Simulation summary

Compound  Symmetry  Functional  Result
In3GaAl3P7  R3m  HSE06  cell volume V (hexagonal axes) 948.7 Å³; number of formula units Z 3; volume per atom 22.59 Å³
L10 NiFe  P4/mmm  PBEsol  unit-cell volume (Z = 1) 21.50 Å³; volume per atom 10.75 Å³
B2 LaHg  -  PET-OMat-S (machine-learned potential)  unit-cell volume (2 atoms) 59.84 Å³; volume per atom 29.92 Å³
As4O4Cl4  I-4  r2SCAN+rVV10  volume of the conventional unit cell (24 atoms) 573.6 Å³